Computed values

formula; space group; theory; electronic part of the relative permittivity (ε_el); refr. index; optical birefringence; reflectivity below the band gap; electronic polarizability volume [Å³ per formula unit]
SeF; P1; hybrid DFT (HSE06); 4.21; 2.05; 0.657; 0.119; 5.00